Computed values

| Formula | Space group | System | Method | Remark | Result |
|---|---|---|---|---|---|
| monoclinic CaLa₂RuC₄ | C2/m | - | r2SCAN | - | states at the Fermi level 0.38 per eV per atom |
| rhombohedral Ge₂SeS | R3m | 300 K | r2SCAN+rVV10 | - | median free path (heat carriers) 6.1 nm; median speed (heat carriers) 2.0 km/s; median lifetime (heat carriers) 2.7 ps |
| Ru-terminated RuSi(111) (caesium chloride type) covered by Mo(110) | - | - | r2SCAN+rVV10 | - | work of separation 4.39 J/m²; work of adhesion (at most twice the metal's surface energy) 4.39 J/m²; contact angle 72 degrees; spacing 2.04 Å |
| orthorhombic BaV₂O₆·H₂O | P2₁2₁2₁ | - | revPBE | it relaxed far from the starting structure | isotropic shear modulus 12.2 GPa; isotropic Young's modulus 29.0 GPa; isotropic Poisson's ratio 0.191; elastic constant C11 39.9 GPa; elastic constant C12 10.9 GPa; elastic constant C13 7.6 GPa |
| orthorhombic Zn₄SnS₃Se₂ | Imm2 | - | PBEsol | without LO-TO splitting | highest zone-center phonon frequency 258 cm⁻¹ |
| Mg2GaPN4 | Pmn21 | Ga on N's site, site 4b at 0.22 0.81 0.09 | DD-RSH-CAM | further charges may be stable | transition level above valence band (+1/0) 2.93 eV; transition level below conduction band (+1/0) 1.98 eV; transition level above valence band (0/-1) 3.54 eV; transition level below conduction band (0/-1) 1.37 eV; transition level above valence band (-1/-2) 4.53 eV; transition level below conduction band (-1/-2) 0.38 eV |
| Ag5AsSe4Cl2 | Amm2 | - | HSE06 | - | theoretical band gap 1.42 eV |
| CsZr28Se30 | Pmm2 | - | r2SCAN | - | surface energy of the lowest termination of the easiest face 0.18 J/m²; work function of the lowest termination of the easiest face 0.86 eV |